Computed values

LaY3Si4 in Cm, Cm-ordered, unlike-pair fraction 44% / hybrid DFT (HSE06) (remark: doubtful: it includes the strain energy of another functional's geometry) / energy difference ΔE with respect to the Amm2 arrangement having 39% dissimilar-atom pairs: -9.302 meV/atom